Calculated properties

## monoclinic CsTl3F4 in #6
r²SCAN results
volume of the conventional unit cell (Z = 1): 191.5 Å³

## orthorhombic TlTaS3 in #62
HSE06+D3 results
conventional cell volume (Z = 4): 439.4 Å³

## rhombohedral GeSi7 in #166
LDA results
cell volume V (hexagonal axes): 517.0 Å³
number of formula units Z: 3
volume per atom: 21.54 Å³

## monoclinic La4Ni2In5 in #10
r²SCAN results
unit-cell volume (11 atoms): 290.9 Å³